DFT results

Within r2SCAN with HSE06 band edges, the 3C-SiC(110)/RuAl interface (remark: this method failed its lab check) is found to have an electron barrier of 0.37 eV and a hole barrier of 1.86 eV.